Computed values

Au8Ag3 (space group C2/m) by r²SCAN => cell volume V 384.1 Å³, number of formula units Z 2
YZrIrO₆ (space group Pca2₁) by r²SCAN => conventional cell volume 886.3 Å³, number of atoms in the cell 72
In3Ga3Sn (space group P63/m) by r²SCAN => volume of the unit cell (Z = 2) 325.6 Å³
Tl3CeNp3S8 (space group R-3m) by r²SCAN+rVV10 => volume of the conventional unit cell (hexagonal axes) 1282 Å³, number of atoms in the cell 45, volume per atom 28.50 Å³
GeB₂Se₅ (space group C2/c) by r²SCAN+rVV10 => unit cell volume 807.4 Å³, number of atoms in the cell 32
AgTi₂As₃ (space group P4̄m2) by OFR2 => unit cell volume 102.1 Å³, number of atoms in the cell 6
Mn2CoGe (space group Imm2) by r²SCAN => unit cell volume 105.0 Å³, number of atoms in the cell 8
Pb₄SSe₃ (space group R3̄m) by GFN1-xTB (tight binding) => unit cell volume (hexagonal axes, 24 atoms) 605.7 Å³, volume per atom 25.24 Å³
Lu₆O₃N₂ (space group C2/m) by SevenNet-l3i5 (machine-learned potential) => unit cell volume (Z = 2) 311.8 Å³
BeGaAsTe (space group Pca2₁) by r²SCAN => conventional cell volume 362.4 Å³, number of atoms in the cell 16
half-Heusler LuNiSb (space group F4̄3m) by r²SCAN => cell volume 241.2 Å³, number of formula units Z 4
Ag₃CuCl₄ (space group R3̄m) by GFN1-xTB (tight binding) => unit-cell volume (hexagonal axes, 24 atoms) 484.8 Å³